DFT results

PET-OMat-S (machine-learned potential) run on MgCd2ZnS4 (P3m1) finished: volume of the conventional unit cell = 191.1 Å³, number of formula units Z = 1, volume per atom = 23.88 Å³
HSEsol run on Bi2Mg16Cd7Te23 (P1) finished: volume of the conventional unit cell (48 atoms) = 1624 Å³, volume per atom = 33.84 Å³
r²SCAN run on Hf4RuIr3 (I4/mmm) finished: volume of the conventional unit cell = 277.8 Å³, number of atoms in the cell = 16
r²SCAN run on Co2CuTe (P-3m1) finished: volume of the conventional unit cell = 279.5 Å³, number of formula units Z = 4
PBE+D4 run on InAl2Sb2As (P3m1) finished: volume of the conventional unit cell (6 atoms) = 174.0 Å³, volume per atom = 29.00 Å³
r²SCAN run on Li3Cu4 (R3) finished: volume of the conventional unit cell (hexagonal axes) = 257.5 Å³, number of formula units Z = 3
r2SCAN+D3(BJ)-ATM run on La2AgP2O (C2/m) finished: volume of the conventional unit cell = 502.8 Å³, number of atoms in the cell = 24
r²SCAN run on Hf5ZrN4 (Pm) finished: volume of the conventional unit cell = 138.9 Å³, number of formula units Z = 1
r²SCAN run on Au3Ag2In2Si3 (Pm) finished: volume of the conventional unit cell (10 atoms) = 192.0 Å³
r²SCAN run on Cu3Cd4ThO12 (Im-3) finished: volume of the conventional unit cell (Z = 2) = 476.8 Å³
r²SCAN run on D024 TiNi3 finished: volume of the conventional unit cell = 181.9 Å³, number of formula units Z = 4, volume per atom = 11.37 Å³
r2SCAN+SOC run on ZrTa7C4 (P3m1) finished: volume of the conventional unit cell = 169.7 Å³, number of formula units Z = 1, volume per atom = 14.14 Å³
GGA-PBEsol run on HfZr2CrN4 (C2/m) finished: volume of the conventional unit cell = 174.0 Å³, number of formula units Z = 2
GGA-PBEsol run on rock-salt YN (Fm-3m) finished: volume of the conventional unit cell (8 atoms) = 114.0 Å³
MACE-MPA-0 (machine-learned potential) run on FePt3Co12 (P4/mmm) finished: volume of the conventional unit cell = 192.3 Å³, number of formula units Z = 1, volume per atom = 12.02 Å³
r2SCAN+D4 run on Ir3Se2Br5 (P3) finished: volume of the conventional unit cell = 489.6 Å³, number of formula units Z = 2, volume per atom = 24.48 Å³
GGA-PBE run on γ-CsPbI3 (Pnma) finished: volume of the conventional unit cell = 971.3 Å³, number of formula units Z = 4
r2SCAN+rVV10 run on K6Ba6In5AlP12 (P2/c) finished: volume of the conventional unit cell = 1796 Å³, number of atoms in the cell = 60
GGA-PBEsol run on Y2Bi4O9 (C2/m) finished: volume of the conventional unit cell (30 atoms) = 457.3 Å³
r²SCAN run on W16Mo15Ga (Immm) finished: volume of the conventional unit cell = 1007 Å³, number of atoms in the cell = 64
r2SCAN+U run on La2WMoO6 (P21/c) finished: volume of the conventional unit cell = 269.6 Å³, number of formula units Z = 2
r²SCAN run on MnFeCo3Ni3 (C2/m) (remark: doubtful) finished: volume of the conventional unit cell (Z = 2) = 178.7 Å³, volume per atom = 11.17 Å³
r2SCAN+rVV10 run on C7H15BF3N3O3S (P-1) finished: volume of the conventional unit cell (Z = 2) = 598.6 Å³
HSE06 run on RuCuAl2 (P63mc) finished: volume of the conventional unit cell (Z = 2) = 115.2 Å³, volume per atom = 14.40 Å³